cubic As7BiGa8 (space group #216) by r2SCAN meta-GGA -> average linear coefficient of thermal expansion (CTE) at 1000 K 7.8 ppm/K, average linear coefficient of thermal expansion (CTE) at 1300 K 7.9 ppm/K
In7AlSb8 (space group F-43m) by r2SCAN+rVV10 -> average linear coefficient of thermal expansion (CTE) at 1000 K 5.6 ppm/K, average linear coefficient of thermal expansion (CTE) at 1300 K 5.6 ppm/K